{"formula": "CaMgZn10", "sg": "Pmmm", "xc": "r²SCAN", "plasma frequency [eV]": 5.81, "vF,rms [×10⁵ m/s]": 8.88, "λ × ρ0 [×10⁻¹⁶ Ω m²]": 14.0, "lowest free-carrier plasma energy [eV]": 5.27, "max. plasma freq. [eV]": 6.59, "ρ0λ along the best axis [×10⁻¹⁶ Ω m²]": 12.1}
{"formula": "ZrAuGe2", "sg": "P4/nmm", "xc": "r²SCAN", "plasma frequency [eV]": 4.41, "vF,rms [×10⁵ m/s]": 5.83, "λ × ρ0 [×10⁻¹⁶ Ω m²]": 15.7, "lowest free-carrier plasma energy [eV]": 3.92, "max. plasma freq. [eV]": 4.64, "ρ0λ along the best axis [×10⁻¹⁶ Ω m²]": 14.6}
{"formula": "YHf2Fe9", "sg": "R-3m", "xc": "r²SCAN", "plasma frequency [eV]": 3.11, "vF,rms [×10⁵ m/s]": 3.45, "λ × ρ0 [×10⁻¹⁶ Ω m²]": 19.2, "lowest free-carrier plasma energy [eV]": 2.76, "max. plasma freq. [eV]": 3.28, "ρ0λ along the best axis [×10⁻¹⁶ Ω m²]": 17.1}
{"formula": "Ca6RhCu2", "sg": "P2_1/c", "xc": "r²SCAN", "plasma frequency [eV]": 2.44, "vF,rms [×10⁵ m/s]": 3.44, "λ × ρ0 [×10⁻¹⁶ Ω m²]": 31.0, "lowest free-carrier plasma energy [eV]": 1.93, "max. plasma freq. [eV]": 2.70, "ρ0λ along the best axis [×10⁻¹⁶ Ω m²]": 26.6}